Computed values

## HgAg2GeTe3Se (space group Cm, no. 8)
r²SCAN+rVV10 results
shear modulus μ: 11.9 GPa
modulus of elasticity: 32.3 GPa
ν: 0.36
crystallographic density Dx: 6.60 g cm⁻³
hydrostatic bulk modulus: 38.2 GPa
universal anisotropic index: 1.3

## WSi2N4 (space group R3m)
r²SCAN+rVV10 results
shear modulus μ: 90 GPa
modulus of elasticity: 221 GPa

## GaCdSbTe (space group Pmn21, no. 31)
r²SCAN+rVV10 results
shear modulus μ: 22 GPa
modulus of elasticity: 57 GPa

## NiVO3 (space group P-1)
r²SCAN+U results
shear modulus μ: 92 GPa
modulus of elasticity: 238 GPa

## Lu7AgGe4O20 (space group P-1)
r2SCAN results
shear modulus μ: 50 GPa
modulus of elasticity: 126 GPa

## SnAuCe (space group P63mc, no. 186)
r2SCAN results
shear modulus μ: 42.3 GPa
modulus of elasticity: 107 GPa
ν: 0.27
crystallographic density Dx: 9.92 g cm⁻³
hydrostatic bulk modulus: 73.5 GPa
universal anisotropic index: 0.39

## CaIn3 (space group Pm-3m)
r2SCAN results
shear modulus μ: 25 GPa
modulus of elasticity: 63 GPa

## Ag2BaTe2 (space group P-1, no. 2)
r²SCAN+rVV10 results
shear modulus μ: 14.7 GPa
modulus of elasticity: 39.3 GPa
ν: 0.33
crystallographic density Dx: 6.62 g cm⁻³
hydrostatic bulk modulus: 36.5 GPa
universal anisotropic index: 3.6